LDA run on Sr2AgAuO4 (C2/m) finished: energy of mixing from SrAuO2 and SrAgO2 in the C2/m structure = 8.321 meV/atom